Simulation summary

| Crystal | Space group | Functional | Result |
|---|---|---|---|
| LiAu<sub>2</sub>F<sub>6</sub> | P321 | SevenNet-l3i5 (machine-learned potential) | unit-cell volume 133.6 Å³; number of formula units Z 1 |
| hafnium germanate (HfGeO<sub>4</sub>) | Cmmm | WC | unit-cell volume (Z = 2) 133.5 Å³ |
| Sn<sub>4</sub>AsSe<sub>3</sub> | R-3m | PBEsol | unit-cell volume (hexagonal axes) 610.6 Å³; number of formula units Z 3 |
| germanium carbide (GeC) | R-3m | SCAN+rVV10 | unit-cell volume (hexagonal axes, 12 atoms) 146.7 Å³; volume per atom 12.23 Å³ |